Simulation summary

Compound; Space group; Case; Functional; Remark; Result
GaFe; Pm-3m, no. 221; -; LAK; doubtful: it relaxed to a cell whose proportions differ from the given one's by over 8%; "density of states within about 0.4 eV of the Fermi level 0.580 states/eV per atom; spin polarisation near the Fermi level -53.43 %; largest spin moment on one atom 2.767 μB"
HfNbSe4; P-3m1, no. 164; -; optB88-vdW; -; density of states within about 0.4 eV of the Fermi level 0.399 states/eV per atom
W3Sn; Pm-3n, no. 223; -; WC; -; density of states within about 0.4 eV of the Fermi level 0.522 states/eV per atom
SrAu2Sn2; P4/nmm, no. 129; -; SCAN; -; density of states within about 0.4 eV of the Fermi level 0.395 states/eV per atom
BaPtPb; P213; -; WC; doubtful: the average over energy may be far from the value at the Fermi level itself, and can even change the other way; density of states within about 0.4 eV of the Fermi level 0.412 states/eV per atom
Y5Pd2Ag; Fmmm; neutral Pd vacancy, 32-atom cell; DFT-PBEsol; -; density of states within about 0.4 eV of the Fermi level 1.158 states/eV per atom
TiVO4; I41md; +1% uniaxial strain along [100]; DFT-PBEsol; -; "density of states within about 0.4 eV of the Fermi level 0.342 states/eV per atom; spin polarisation near the Fermi level 79.25 %; largest spin moment on one atom 0.971 μB; energy relative to the unstrained cell 1.082 meV/atom; uniaxial stress, positive in tension 3.748 GPa"
Sc6MnBi2; P-62m, no. 189; -; BLYP; -; density of states within about 0.4 eV of the Fermi level 0.868 states/eV per atom
Sr2PtNSb; P4/mmm, no. 123; Sr-site Y (Y(Sr)), 1/12 substitution; hybrid DFT (HSE06); -; density of states within about 0.4 eV of the Fermi level 0.241 states/eV per atom
CuAl6; I4/mmm, no. 139; -; LAK; -; density of states within about 0.4 eV of the Fermi level 0.320 states/eV per atom
Ni2AgS4; P2/m, no. 10; -; hybrid DFT (HSE06); -; density of states within about 0.4 eV of the Fermi level 0.105 states/eV per atom
MgLa2Pd3As4; P-4m2, no. 115; Mg-site Cd (Cd(Mg)), 1/4 substitution; hybrid DFT (HSE06); -; density of states within about 0.4 eV of the Fermi level 0.273 states/eV per atom
La6ZnGaIn4; I4/mmm, no. 139; -; DFT-PBEsol; -; "density of states within about 0.4 eV of the Fermi level 0.783 states/eV per atom; shear modulus (Hill average) 22.79 GPa; Young's modulus (Hill average) 59.90 GPa; highest zone-centre vibration of the computed cell 156.7 cm⁻¹; energy of mixing from La3ZnIn2 and La3GaIn2 in the P4/mmm structure -4.139 meV/atom; Poisson's ratio (Hill average) 0.314"
V5S4; I4/m, no. 87; -; mBEEF; -; density of states within about 0.4 eV of the Fermi level 0.587 states/eV per atom
Sn2Si3; R3m; -; BEEF-vdW; -; density of states within about 0.4 eV of the Fermi level 0.050 states/eV per atom
Bi2Pd; Fm-3m; -; vdW-DF3-opt1; -; density of states within about 0.4 eV of the Fermi level 0.396 states/eV per atom